Computed values

Cs2PdC2 [P-3m1] by PBEsol (remark: doubtful) -> orientation-averaged linear thermal expansion coefficient αL(300 K) 21.03 ppm/°C, thermodynamic Grüneisen parameter γth at 300 K 1.263